* Sr3PbF8 in I4/mmm: r²SCAN mean Bader charge on strontium atoms 1.72 e, mean Bader charge on lead atoms 1.61 e, mean Bader charge on fluorine atoms -0.85 e
* Hf$_{3}$TaN in Pmn2$_{1}$, #31: r²SCAN mean Bader charge on hafnium atoms 0.99 e, mean Bader charge on tantalum atoms -1.03 e, mean Bader charge on nitrogen atoms -1.95 e